First-principles data

[r²SCAN] rhombohedral PdCu3 [R-3m]: net magnetisation per formula unit = 0.00 Bohr magnetons
[r2SCAN+U] Cu2ThO4 [P42/nnm]: magnetic moment = 0.00 μB/formula unit